Computed values

When a monoclinic HgSO3F2(100) slab in #14 is calculated with HSE06, as a correction to r2SCAN+rVV10, the HSE06 E_vac − E_VBM at the most stable surface is 9.33 eV and the surface electron affinity χ calculated with HSE06 is 5.91 eV.